First-principles data

r2SCAN+rVV10 gives the cesium potassium silver iodide CsK2AgI4 in Cmcm, No. 63 a calculated minimum direct energy gap of 3.37 eV and a calculated band gap including spin-orbit coupling of 3.14 eV.

HSE06 predicts that a Mg–Ca defect pair (Mg_Ga–Ca_Ga) in β-Ga2O3 in C2/m, No. 12 has a (0/1-) charge transition level above the VBM of 1.04 eV, a (0/1-) charge transition level below the CBM of 3.14 eV, a (1-/2-) charge transition level above the VBM of 1.15 eV and a (1-/2-) charge transition level below the CBM of 3.03 eV.

r2SCAN predicts that SnAs2O4 in P2_1/c, No. 14 has an elastic modulus c46 of 0.9 GPa.

r2SCAN predicts that Li8N2Se in I4_1md, No. 109 has an elastic modulus c11 of 114 GPa, an elastic modulus c12 of 19.6 GPa, an elastic modulus c13 of 26.1 GPa, an elastic modulus c33 of 103 GPa, an elastic modulus c44 of 35.9 GPa and an elastic modulus c66 of 33.9 GPa.

HSE06 predicts that the strontium zirconium fluoride SrZrF6 in R-3m, No. 166 has a calculated minimum direct energy gap of 8.61 eV and a calculated band gap including spin-orbit coupling of 8.60 eV.

r2SCAN gives the Gd-Al compound GdAl in Pbcm, No. 57 a mean Bader basin volume V_Bader of Gd of 21.6 Å^3 and a mean Bader basin volume V_Bader of Al of 26.8 Å^3.

r2SCAN with HSE06 band edges predicts that a S-for-As substitution in beryllium arsenide BeAs2 in C2/c, No. 15 (on the 8f position with (x, y, z) = (0.17, 0.06, 0.93)) has a (1+/0) charge transition level above the VBM of 0.41 eV and a (1+/0) charge transition level below the CBM of 0.60 eV.

r2SCAN predicts that the Zr-Pt-Ga-Bi compound Zr2Pt2GaBi in I-42d, No. 122 has an elastic shear modulus of 59.0 GPa, an E of 155 GPa, a ν of 0.31, a mass density of 11 g/cm³, a B of 136 GPa and a universal elastic anisotropy (A_U) of 0.11.